formula	space group	theory	result
FeHfTe	F-43m	r2SCAN meta-GGA	volume of the conventional unit cell (12 atoms) 217.9 Å³
CeIr2B2C	I4/mmm	r2SCAN meta-GGA	cell volume (12 atoms) 152.8 Å³; volume per atom 12.74 Å³